compound  space group  functional  highest nuclear quadrupole resonance frequency of nitrogen-14 [MHz]
LiGeON  Pca21  r²SCAN+rVV10  2.166